First-principles data

| Crystal | Symmetry | System | Functional | Remark | Result |
|---|---|---|---|---|---|
| Ba5BiSbO2 | P4/mmm | - | r2SCAN+rVV10 | - | field gradient Vzz (Bi) 8.04 ×10²¹ V/m²; field gradient's asymmetry (Bi) 0.00; quadrupole coupling size (Bi) 82.1 MHz; highest NQR line (Bi) 13.7 MHz; field gradient Vzz (Sb) 5.99 ×10²¹ V/m²; field gradient's asymmetry (Sb) 0.00 |
| Co4GaGe3 | R3 | - | r²SCAN | - | largest atomic moment 0.89 μB; magnetisation 0.36 T; size of the spin polarisation at Fermi level 100 %; lead of parallel spins over the best other order 16 meV per magnetic atom |
| Sc4SnC2S | P-6m2 | - | r²SCAN | - | field gradient Vzz (Sn) -38.2 ×10²¹ V/m²; field gradient's asymmetry (Sn) 0.00; field gradient Vzz (C) 0.41 ×10²¹ V/m²; field gradient's asymmetry (C) 0.00; field gradient Vzz (S) 2.30 ×10²¹ V/m²; field gradient's asymmetry (S) 0.00 |
| CsBrF2 | Pnnm | - | GGA-PBEsol | - | lowest optical phonon at the zone centre (negative if imaginary) 24.99 cm⁻¹; mean electronic relative permittivity 2.380; long-wavelength refractive index (mean over directions) 1.543 |
| LaRu | P63/mmc | - | r²SCAN | - | volume 25 Å³/atom |
| La2Pt3CuAs4 | P-4m2 | - | r²SCAN | - | resistivity times mean free path along worst axis 53.7 ×10⁻¹⁶ Ω m² |
| SrAg5Ga2 | Immm | - | r²SCAN | - | field gradient Vzz (Sr) -3.33 ×10²¹ V/m²; field gradient's asymmetry (Sr) 0.51; quadrupole coupling size (Sr) 24.5 MHz; highest NQR line (Sr) 4.00 MHz; field gradient Vzz (Ga) 5.49 ×10²¹ V/m²; field gradient's asymmetry (Ga) 0.75 |
| BaCuScTe2Se | Cmcm | Cr substitutional on Sc (Cr_Sc), in the growth regime where the defect forms most readily | r2SCAN+rVV10 with HSE06 band edges | - | formation energy with Fermi level in mid gap 0.65 eV |
| cubic ZnAl2O4(110) on top of Nowotny–Juza LiZnN(110) | - | - | r2SCAN+rVV10 with HSE06 band edges | - | valence offset (film less substrate) -3.50 eV; conduction offset (film less substrate) 0.64 eV |
| C6H4BrCu2N5 | Cc | conduction electrons | HSE06+SOC | The electrons are so heavy that they may hop rather than move in bands, which the calculation assumes | highest power factor over relaxation time (300 K) 6.3 ×10¹⁰ W/(m K² s); highest power factor over relaxation time (600 K) 8.6 ×10¹⁰ W/(m K² s); highest power factor over relaxation time (900 K) 7.5 ×10¹⁰ W/(m K² s) |
| K2NiI4 | P-1 | - | r2SCAN+U+rVV10 | - | volume 39 Å³/atom |
| L21 GdAg2In | - | - | r²SCAN | - | states at the Fermi level per eV per atom of its element (Gd 5d) 0.70; states at the Fermi level per eV per atom of its element (Gd 4f) 0.029; states at the Fermi level per eV per atom of its element (Ag 4d) 0.043; states at the Fermi level per eV per atom of its element (In 5s) 0.017; states at the Fermi level per eV per atom of its element (In 5p) 0.34 |
| PbIn2Br6 | R3 | - | r²SCAN | - | r2SCAN gap without the coupling 2.20 eV |
| ordered Ba0.5Sr0.5Fe2O4 | Cmc21 | - | r2SCAN+U | - | quadrupole coupling size (Sr) 53.7 MHz; highest NQR line (Sr) 8.83 MHz |
| ordered Mg0.25Zn0.75Se | I-42m | - | r²SCAN | - | electron Frohlich coupling 0.468; electron polaron binding 15 meV; electron polaron mass 0.16 m_e; hole Frohlich coupling 1.06; hole polaron binding 35 meV; hole polaron mass 1.1 m_e |
| Sn2HfF8 | C2/m | -0.75% biaxial strain in the (001) plane | rev-vdW-DF2 | - | energy relative to the unstrained cell 0.453 meV/atom; mean in-plane stress, positive in tension -0.414 GPa |
| La4YAg | P4/mmm | - | r²SCAN | - | plasma frequency 3.16 eV; rms Fermi velocity 3.65 ×10⁵ m/s; resistivity times mean free path 19.1 ×10⁻¹⁶ Ω m²; lowest plasma frequency 1.90 eV; highest plasma frequency 3.63 eV; resistivity times mean free path along best axis 14.6 ×10⁻¹⁶ Ω m² |
| LaTiGe3 | P63/mmc | - | HSE06+SOC | - | undoped conductivity over relaxation time (a, 300 K) 170 ×10¹⁸ per Ω m s; undoped conductivity over relaxation time (a, 600 K) 170 ×10¹⁸ per Ω m s; undoped conductivity over relaxation time (a, 900 K) 170 ×10¹⁸ per Ω m s; undoped conductivity over relaxation time (c, 300 K) 190 ×10¹⁸ per Ω m s; undoped conductivity over relaxation time (c, 600 K) 200 ×10¹⁸ per Ω m s; undoped conductivity over relaxation time (c, 900 K) 200 ×10¹⁸ per Ω m s |
| Mo2SiO7 | P21/m | - | r2SCAN+rVV10 | - | energy of formation -2.4 eV/atom |
| Ti2Fe3Zn | P-3m1 | - | r²SCAN | - | shear modulus 64 GPa; Young's modulus 164 GPa |
| ZnTe5 | Cmmm | - | r2SCAN+rVV10 | - | absorption of a small sphere in water (400 to 700 nm) 19 μm²/μm³; absorption of a small sphere in water (700 to 1350 nm) 2.2 μm²/μm³ |
| PbSn3TeSe3 | Amm2 | - | MACE-MPA-0 (machine-learned potential) | - | volume 30 Å³/atom |
| Na4Y3InSe8 | R-3m | - | r2SCAN+rVV10 | - | electrons per atom (filled shells, Y 4d) 1.7; electrons per atom (filled shells, In 5s) 1.0; band centre from the valence band top (filled shells, In 5s) -5.44 eV; electrons per atom (filled shells, In 5p) 1.6; electrons per atom (filled shells, Se 4p) 4.9; band centre from the valence band top (filled shells, Se 4p) -1.64 eV |
| YSeS | Immm | - | r2SCAN shifted to the HSE06 gap | - | calculated onset above band gap 0.73 eV; onset of direct absorption at 10 per μm 3.39 eV; direct absorption at 589 nm 1.2 per μm; efficiency of an ideal solar cell 0.5 μm thick by direct absorption 12.7 % |
| PtAu5 | C2/m | at 12 GPa | GGA-PBEsol | - | lowest optical phonon at the zone centre (negative if imaginary) 72.09 cm⁻¹ |
| Sc4Pt2Ga5 | P2/m | - | r²SCAN | - | interband ε2 (3 eV) 13; interband ε2 (5 eV) 9.5 |
| In5GaN3As3 | Cm | - | r²SCAN | - | volume 20 Å³/atom |
| In2MoO3 | P3 | - | r²SCAN | - | volume 15 Å³/atom |
| Ga5P4As | I-4m2 | - | GFN1-xTB (tight binding) | - | bulk modulus 67 GPa |
| Ag3TiS4 | I-42m | - | r²SCAN | - | energy of formation -0.6 eV/atom |
| ordered Si0.5Ge0.5 | Imm2 | at 1 GPa | r²SCAN | - | volume 22 Å³/atom |
| Sr3BiN | P63/mmc | 600 K | r2SCAN+rVV10 | - | median speed (heat carriers along the best direction) 2.4 km/s; median lifetime (heat carriers along the best direction) 2.1 ps |